Simulation summary

ZnCd4Ca3O8 (space group C2/m) by r2SCAN -> field gradient Vzz (Zn) 7.25 ×10²¹ V/m², field gradient's asymmetry (Zn) 0.00, quadrupole coupling size (Zn) 21.4 MHz, highest NQR line (Zn) 6.42 MHz
AlLa4Si3 (space group Pmm2) by r2SCAN -> plasma frequency 2.55 eV, rms Fermi velocity 3.46 ×10⁵ m/s, resistivity times mean free path 27.9 ×10⁻¹⁶ Ω m², lowest plasma frequency 1.55 eV, highest plasma frequency 3.74 eV, resistivity times mean free path along best axis 13.9 ×10⁻¹⁶ Ω m²